## HfZrO2 (P321)
LAK results
conventional cell volume: 156.1 Å³
number of formula units Z: 3

## LiCu2Si (Fm-3m, #225)
PBEsol results
unit-cell volume (Z = 4): 184.0 Å³

## Co3PdSi4 (R3)
PET-OMat-S (machine-learned potential) results
unit-cell volume (hexagonal axes): 280.6 Å³
number of atoms in the cell: 24

## Nb3SBr7 (P3m1)
r2SCAN+rVV10 results
unit cell volume (11 atoms): 277.0 Å³

## Ba2GdTl10In (Immm, #71)
PBE+U results
unit-cell volume (28 atoms): 906.9 Å³

## SnSi5Ge6 (C222, #21)
GFN1-xTB (tight binding) results
cell volume: 569.9 Å³
number of formula units Z: 2
volume per atom: 23.74 Å³

## 1T-ZrSe2 (P-3m1)
r2SCAN+D3(BJ) results
volume of the unit cell: 76.55 Å³
number of atoms in the cell: 3
volume per atom: 25.52 Å³

## CuGaW2O8 (P2)
r2SCAN results
cell volume V (Z = 1): 128.2 Å³

## C18H8N4O2 (C2/m, #12)
rVV10 results
volume of the unit cell: 613.9 Å³
number of atoms in the cell: 64
volume per atom: 9.592 Å³

## YMgPd6 (P4/mmm, #123)
SOGGA results
unit-cell volume: 125.1 Å³
number of formula units Z: 1

## CsCuC2 (P42/mmc, #131)
r2SCAN+D3(BJ) results
cell volume V (Z = 2): 219.4 Å³

## K4SiCN4 (C2/m, #12)
PET-MAD-S 1.6 (machine-learned potential) results
cell volume (Z = 2): 403.2 Å³
volume per atom: 20.16 Å³

## WMo3Se8 (P-6m2, #187)
HSE06+D3 results
unit cell volume: 226.2 Å³
number of formula units Z: 1
volume per atom: 18.85 Å³

## PaOF3 (C2, #5)
r2SCAN+rVV10 results
volume of the unit cell (10 atoms): 131.7 Å³

## Co2CuAl (P4/mmm, #123)
MACE-MPA-0 (machine-learned potential) results
conventional cell volume: 46.07 Å³
number of atoms in the cell: 4

## La2WMoN6 (Pmm2, #25)
SevenNet-0 (machine-learned potential) results
unit-cell volume: 145.1 Å³
number of formula units Z: 1
volume per atom: 14.51 Å³